First-principles data

At the r²SCAN level, MnCrSe₂ [C2/m] shows a volume of the unit cell of 158.3 Å³, a number of formula units Z of 2 and a volume per atom of 19.79 Å³.

At the r²SCAN level, Ti₆In₂O [Fm3̄m] shows a volume of the unit cell of 577.8 Å³, a number of formula units Z of 4 and a volume per atom of 16.05 Å³.

At the optB86b-vdW level, AsNS₂F₆ [C2/m] shows a volume of the unit cell of 315.8 Å³ and a number of atoms in the cell of 20.

At the PBEsol level, K2AgAuSe2 [Amm2] shows a volume of the unit cell of 320.5 Å³ and a number of atoms in the cell of 12.

At the BEEF-vdW level, Nb₄W₂Ta₃ [P3̄m1] shows a volume of the unit cell (Z = 1) of 159.1 Å³ and a volume per atom of 17.68 Å³.

At the r2SCAN0 level, Li2ZrF6 [P-31m] shows a volume of the unit cell (Z = 1) of 96.75 Å³.

According to r²SCAN, Li₄Sr₃Sb₄ [Immm] has a volume of the unit cell (22 atoms) of 576.4 Å³.

At the r²SCAN level, SrTl [Pm3̄m] shows a volume of the unit cell (Z = 1) of 67.31 Å³.

At the r²SCAN level, CaNiAs2 [Cmcm] shows a volume of the unit cell (Z = 4) of 299.4 Å³.

According to r²SCAN, UPd₅Al₂ [I4/mmm] has a volume of the unit cell (Z = 2) of 257.8 Å³.

At the r2SCAN+SOC level, WPt₂ [I4/mmm] shows a volume of the unit cell (6 atoms) of 92.83 Å³.

At the PBE level, RuIr₃ [Pm3̄m] shows a volume of the unit cell (4 atoms) of 57.20 Å³ and a volume per atom of 14.30 Å³.

According to r2SCAN+U, RaFe₂(PO₄)₂ [P2₁/c] has a volume of the unit cell of 712.9 Å³, a number of formula units Z of 4 and a volume per atom of 13.71 Å³.

At the r²SCAN level, Y2RuB6 [Pbam] shows a volume of the unit cell (Z = 4) of 385.6 Å³.

According to r2SCAN+D3(BJ)-ATM, ZnZrO3 [Pnma] has a volume of the unit cell of 227.7 Å³ and a number of formula units Z of 4.

According to PET-OMat-S+D3(BJ) (machine-learned potential), Al₂S₂ClBr [Cm] has a volume of the unit cell of 296.9 Å³ and a number of atoms in the cell of 12.

At the r2SCAN+rVV10 level, Ba₃Sr(O₂)₄ [Cmmm] shows a volume of the unit cell (24 atoms) of 376.6 Å³ and a volume per atom of 15.69 Å³.

At the Stillinger-Weber (force field) level, CdHg₂Zn₃Te₆ [Pmm2] shows a volume of the unit cell of 371.7 Å³ and a number of atoms in the cell of 12.

At the LDA level, Hf₂O [P3̄m1] shows a volume of the unit cell (Z = 1) of 43.90 Å³.

At the PET-OMat-S (machine-learned potential) level, MoSiO4 [Cmmm] shows a volume of the unit cell of 118.7 Å³ and a number of formula units Z of 2.

At the PET-OMAD-S (machine-learned potential) level, AlGa₃P₄ [P4̄3m] shows a volume of the unit cell of 161.6 Å³ and a number of formula units Z of 1.

According to r²SCAN, BeZn4Se2Te3 [Cm] has a volume of the unit cell of 498.2 Å³ and a number of formula units Z of 2.

At the HSE06 level, InBSb₂ [P4̄m2] shows a volume of the unit cell of 204.2 Å³ and a number of atoms in the cell of 8.

According to r2SCAN+rVV10, half-Heusler ScPdBi [F-43m] has a volume of the unit cell of 267.4 Å³, a number of atoms in the cell of 12 and a volume per atom of 22.28 Å³.